Crystal  Space group  Theory  Remark  Result
monoclinic Hf2Nb4C3  C2/m, #12  DFT (PBEsol)  -  cell volume V 259.6 Å³; number of formula units Z 2
orthorhombic PdGe  -  DFT (PBEsol)  -  cell volume V 126.5 Å³; number of atoms in the cell 8; volume per atom 15.82 Å³
tetragonal AlHf4N4  I4/m, #87  r2SCAN meta-GGA  -  cell volume V 220.7 Å³; number of atoms in the cell 18
KGeP  P63mc  PET-MAD-S 1.6 (machine-learned potential)  -  cell volume V 151.0 Å³; number of formula units Z 2
rhombohedral AlGaSe3  R32, #155  DFT (PBEsol)  -  cell volume V (hexagonal axes, Z = 6) 625.1 Å³
rhombohedral NbMn  R-3m, #166  r2SCAN meta-GGA  -  cell volume V (hexagonal axes) 88.94 Å³; number of atoms in the cell 6
tetragonal Co3Zn4  I4/mmm, #139  r2SCAN meta-GGA  -  cell volume V (Z = 2) 173.7 Å³
monoclinic La2Zn3Ag5  C2, #5  MACE-MPA-0 (machine-learned potential)  -  cell volume V 442.4 Å³; number of atoms in the cell 20
rhombohedral Ba4CaZnSe2O12  R-3m, #166  r2SCAN meta-GGA  -  cell volume V (hexagonal axes) 795.0 Å³; number of formula units Z 3; volume per atom 13.25 Å³
Ruddlesden-Popper Ba2SnO4  I4/mmm, #139  HSE06 hybrid DFT  -  cell volume V 228.8 Å³; number of atoms in the cell 14
epsilon-Fe  -  EAM (force field)  -  cell volume V 23.89 Å³; number of atoms in the cell 2
W2SiGe  Cmmm  DFT (PBEsol)  -  cell volume V (8 atoms) 118.4 Å³
trigonal ordered Ga0.5Al0.5P0.75Sb0.25  P3m1, #156  r2SCANh  -  cell volume V 177.8 Å³; number of atoms in the cell 8
orthorhombic KNbWO6  Ima2, #46  r2SCAN+rVV10  -  cell volume V (Z = 4) 562.3 Å³
tetragonal LaZnGa3  I-4m2, #119  DFT (PBEsol)  doubtful: it relaxed to a cell whose proportions differ from the given one's by over 8%  cell volume V (Z = 2) 192.5 Å³; volume per atom 19.25 Å³
Ag16Hg8MnSn7Se32  Cm  r2SCAN+rVV10  -  cell volume V (128 atoms) 3502 Å³; volume per atom 27.36 Å³